Calculated properties

As2Ca2Mg2O (I4/mmm), at 300 K / r²SCAN / phononic part of the thermal conductivity: 7.7 W/(m·K) / lattice thermal conductivity without isotope scattering: 7.8 W/(m·K) / lattice thermal conductivity of a polycrystal with 100 nm grains: 5.7 W/(m·K) / lattice contribution to the thermal diffusivity: 3.9 mm²/s / heat capacity at constant volume (C_v): 1.97 MJ/(m³ K) / heat-capacity-weighted anharmonic phonon linewidth as a percentage of frequency: 1.4